Simulation summary

According to PBEsol, Ta3NbN2 (P3m1) has an E_form of -0.9 eV atom⁻¹.
At the r²SCAN level, intermetallic Sc5Ru6Al (Immm, No. 71) shows an E_form of -0.6 eV atom⁻¹.
At the PET-OMAD-S (machine-learned potential) level, intermetallic LaAgSn (F-43m, No. 216) shows an E_form of -0.6 eV atom⁻¹.
According to HSE06, intermetallic Sc5Ag4Cd (P4/mmm, No. 123) has an E_form of -0.3 eV atom⁻¹.